When Li_Nb in C15 Co2Nb (substituted fraction x = 1/8) is calculated with PBEsol, the density of states N(E) averaged over approximately EF ± 0.4 eV is 1.418 states/eV per atom and the spin polarization near EF is -3.69 %. When Fe13Sn3 (Pm-3m) is calculated with r2SCAN, the bulk modulus B0 is 142 GPa. When rock-salt TaC (under uniaxial strain of +3% in the [111] direction) is calculated with LDA, the lowest zone-centre optic mode frequency (negative when imaginary) is 550.1 cm⁻¹. We ran PBEsol on Bi2ScKO6 (No. 146) (R3 site ordering, fraction of unlike pairs = 25%) and found that its average volume per atom is 14.2 Å3/atom. When Ni4YAs2 (No. 136) is calculated with r2SCAN, the thermal expansion coefficient along the a axis at room temperature is 12.1 ppm/°C, the linear thermal expansion coefficient αb at room temperature is 12.1 ppm/°C and the αc(300 K) is 13.5 ppm/°C. When LaAg (Cmcm) is calculated with HSE06, the lowest zone-centre optic mode frequency (negative when imaginary) is 58.80 cm⁻¹. We ran r²SCAN with HSE06 band edges on Cl_S in InAuS (No. 14) (defect formation energy minimized over growth conditions) (remark: further charges may be stable) and found that its defect formation energy of the +1 charge state for EF at the valence band edge is -0.19 eV, its defect formation energy of the 0 charge state for EF at the valence band edge is 1.18 eV and its defect formation energy of the -1 charge state for EF at the valence band edge is 2.85 eV. We ran r2SCAN on the (110) surface of Rh3Cu4 (I4/mmm) (5.7 Å film) and found that its surface formation energy is 2.20 J m-2. When La2ON (No. 164) is calculated with r2SCAN, the λ at the reflectance dip is 480 nm and the reflectance R(λ_dip) is 18 %. When CuSiPS (No. 160) (at the lattice parameters of CuSiAsS) is calculated with r2SCAN, the onset energy of strong light absorption (abs. coeff. 10/μm) is 2.133 eV, the optical reflectivity at a wavelength of 589 nm is 30.19 %, the 589 nm refractive index is 3.369, the k at 589 nm is 0.464, the 193 nm refractive index is 2.097 and the k at 193 nm is 2.111. When WC-type MoP (absolute temperature 300 K) is calculated with r2SCAN, the ω at 50% κph accumulation is 116 cm⁻¹ and the ω at 90% κph accumulation is 216 cm⁻¹. When Pd3CeCs2F12 (No. 166) is calculated with r2SCAN, the formation energy relative to the convex hull is 92 meV/atom, the E_coh is 4.02 eV per atom and the ρ is 4.73 g/cm^3. We ran r²SCAN+U on NpCrSr2O6 (No. 2) and found that its NN Cr–O separation is 2.00 Å, its NN Np–O separation is 2.12 Å and its NN Sr–O separation is 2.53 Å. When Li_Zn in ZnMgO2 (No. 26) is calculated with r²SCAN with HSE06 band edges (remark: further charges may be stable), the number of unpaired electrons (q = 0) is 1 and the number of unpaired electrons (q = -1) is 0.00. When Rb2VO8P2 (No. 19) is calculated with r²SCAN+U, the b-axis hole mass mh,b is 11 m₀. We ran r²SCAN+rVV10 on HgTl2NaCl5 (No. 36) and found that its Bader volume averaged over Na sites is 9.5 Å^3, its Bader volume averaged over Tl sites is 30.5 Å^3, its Bader volume averaged over Hg sites is 20.4 Å^3 and its Bader volume averaged over Cl sites is 30.7 Å^3. We ran HSE06 on the (100) surface of K2Mo2O7 (P-1) (ending in O over O, from the bulk band edges) and found that its surface ionization potential (IP) is 8.03 eV. We ran r²SCAN+rVV10 on amorphous Hf80Ba20 oxide (remark: a learned potential made the glass) and found that its glass-limit thermal conductivity at room temperature from Cahill's formula is 0.79 W/(m K), its high-temperature amorphous limit of thermal conductivity (Cahill–Pohl) is 0.85 W/(m K), its speed of sound (longitudinal) is 4.38 km s⁻¹ and its transverse elastic wave velocity is 2.28 km s⁻¹. When TaZnSr2O6 (No. 12) is calculated with r2SCAN, the bare plasma frequency ωpl is 2.13 eV, the square root of the mean-square Fermi velocity is 2.58 ×10⁵ m/s, the product of electrical resistivity ρ and carrier mean free path λ is 32.3 ×10⁻¹⁶ Ω m², the minimum plasma frequency is 2.05 eV, the Drude plasma energy (maximum over directions) is 2.20 eV and the resistivity scaling figure of merit ρλ for the best axis is 30.5 ×10⁻¹⁶ Ω m². When Zr2Zn (I4/mmm) is calculated with r2SCAN, the Zr 4d contribution to N(EF) in states per eV per Zr atom is 1.02 and the Zn 3d contribution to N(EF) in states per eV per Zn atom is 0.019. We ran PBEsol on KCs3H4S4 (No. 160) and found that its bulk modulus B0 is 12 GPa. We ran optB86b-vdW on MoCl6 (No. 162) and found that its average volume per atom is 24.2 Å3/atom. When UY2K3Se6 (No. 12) is calculated with r²SCAN+rVV10, the Se 4p orbital occupancy per atom is 4.9 and the normalized first moment of the occupied Se 4p projected density of states about the VBM is -3.46 eV. We ran r²SCAN+rVV10 on ZrMnTe3 (No. 11) (absolute temperature 300 K) and found that its ω at 50% κph accumulation is 35 cm⁻¹ and its ω at 90% κph accumulation is 108 cm⁻¹.